With PBEsol, we obtain for NiCoZr2Sb2 (space group I-42d) a volume of the conventional unit cell of 441.5 Å³ and a number of formula units Z of 4. Calculations on NiRuGe2 (space group P4/mmm) with SevenNet-l3i5 (machine-learned potential) yield a unit cell volume of 53.22 Å³, a number of formula units Z of 1 and a volume per atom of 13.31 Å³.